compound & symmetry & theory & remark & result \\
\hline
Ir2RhAg & P3m1 & PBEsol & - & cell volume 57.99 Å³; number of formula units Z 1; volume per atom 14.50 Å³ \\
SbBi3 & Im-3m & MACE-MPA-0 (machine-learned potential) & - & cell volume V (Z = 2) 270.6 Å³ \\
AgBiF$_4$ & No. 123 & r²SCAN & - & unit cell volume (Z = 1) 91.03 Å³; volume per atom 15.17 Å³ \\
BaInPbH & P3m1 & r²SCAN & - & conventional cell volume (Z = 1) 110.8 Å³ \\
TaFeCoSn & No. 216 & r²SCAN & - & volume of the unit cell (16 atoms) 229.8 Å³ \\
LaNbO$_4$ & No. 36 & r²SCAN & - & unit cell volume 328.3 Å³; number of formula units Z 4 \\
YSi2 & Fm-3m & HSE06 & - & unit cell volume 283.7 Å³; number of formula units Z 4 \\
Ge$_4$SSe$_3$ & No. 6 & LDA & - & unit cell volume 167.1 Å³; number of formula units Z 1 \\
TiSi & No. 65 & PBE & - & unit-cell volume 58.23 Å³; number of atoms in the cell 4; volume per atom 14.56 Å³ \\
Cd$_3$In & No. 221 & r²SCAN+D3(BJ)-ATM & - & unit cell volume 89.24 Å³; number of formula units Z 1 \\
La$_2$ScSnO & No. 123 & r²SCAN & - & cell volume V 118.1 Å³; number of atoms in the cell 5; volume per atom 23.62 Å³ \\
Mn$_4$NiSn$_4$ & No. 124 & r²SCAN & - & unit cell volume (Z = 2) 375.8 Å³ \\
WReSeTe$_3$ & No. 156 & PBE+D3(BJ) & - & cell volume (6 atoms) 136.3 Å³; volume per atom 22.71 Å³ \\
Mg2ScAu2Ga2 & R-3m & PET-OMat-S (machine-learned potential) & - & unit cell volume (hexagonal axes) 399.6 Å³; number of atoms in the cell 21 \\
MgCdZn$_3$O$_5$ & No. 160 & MACE-MPA-0+D3(BJ) (machine-learned potential) & - & unit cell volume (hexagonal axes) 387.2 Å³; number of formula units Z 3 \\
CdVPd2 & P4/mmm & PBEsol & - & unit-cell volume (Z = 1) 60.14 Å³ \\
Cu$_4$Ag$_4$Al & No. 8 & EAM (force field) & - & unit cell volume 271.2 Å³; number of formula units Z 2 \\
AuSn$_2$Sb & No. 166 & r²SCAN & - & unit-cell volume (hexagonal axes, Z = 3) 309.2 Å³ \\
Zn$_3$Al$_5$ & No. 65 & PET-OMAD-S (machine-learned potential) & - & conventional cell volume (16 atoms) 247.6 Å³ \\
MgHgO2 & R-3m & r²SCAN & - & volume of the unit cell (hexagonal axes) 160.3 Å³; number of formula units Z 3 \\
In$_6$Al$_2$P$_5$As$_3$ & No. 8 & r²SCAN & - & cell volume 808.3 Å³; number of formula units Z 2 \\
C$_6$H$_7$BrO$_3$ & No. 1 & r²SCAN+D3(BJ) & - & volume of the unit cell (17 atoms) 166.4 Å³ \\
monoclinic Cu$_2$GeS$_3$ & - & BLYP & - & cell volume V (24 atoms) 486.0 Å³; volume per atom 20.25 Å³ \\
Nd$_4$InSbS$_9$ & No. 96 & r²SCAN+rVV10 & - & conventional cell volume 2869 Å³; number of formula units Z 8 \\
Au$_4$Al & No. 87 & EAM (force field) & doubtful: it relaxed to a cell whose proportions differ from the given one's by over 8% & cell volume V 173.7 Å³; number of formula units Z 2 \\
Cs$_2$HfF$_4$Cl$_2$ & No. 12 & PBEsol & - & cell volume (Z = 2) 443.2 Å³; volume per atom 24.62 Å³ \\
Tl$_2$ZrSe$_3$ & No. 11 & r²SCAN+rVV10 & - & unit cell volume 335.2 Å³; number of formula units Z 2; volume per atom 27.93 Å³ \\
Hf$_2$Zr$_2$TaNbN$_6$ & No. 5 & PBEsol & - & unit-cell volume 268.7 Å³; number of atoms in the cell 24 \\
ZrV$_2$C & No. 63 & r²SCAN & - & unit cell volume (16 atoms) 205.7 Å³ \\
AgCuIn2Bi2 & F222 & MS0 & - & cell volume (Z = 4) 548.3 Å³ \\
Pb$_3$Ti$_2$SnO$_9$ & No. 6 & PBEsol & - & cell volume 193.6 Å³; number of atoms in the cell 15 \\
TlCo2Te2 & Cmmm & r²SCAN & - & unit cell volume (20 atoms) 492.0 Å³; volume per atom 24.60 Å³ \\